Compound & Space group & Functional & Result \\
\hline
Ca2Mg3Ga2 & C2/m & r2SCAN meta-GGA & energy above the convex hull 33 meV atom⁻¹; atomisation energy per atom 2.45 eV atom⁻¹; density of states at the Fermi energy 0.43 per eV per atom; band-structure Sommerfeld coefficient γ_band 7.14 mJ/(mol K²); ρ_calc 2.82 g/cm³ \\
Mg6InGa5 & Immm & r2SCAN meta-GGA & energy above the convex hull 45 meV atom⁻¹; atomisation energy per atom 2.36 eV atom⁻¹; density of states at the Fermi energy 0.33 per eV per atom; band-structure Sommerfeld coefficient γ_band 9.2 mJ/(mol K²); ρ_calc 4.40 g/cm³ \\
Ni2AgS4 & Fd-3m & PBEsol+DMFT & electronic specific-heat coefficient γ 13.223 mJ/(mol K²) \\
Pd6Cu2AgZn3 & P-1 & PBEsol+DMFT & electronic specific-heat coefficient γ 9.29 mJ/(mol K²) \\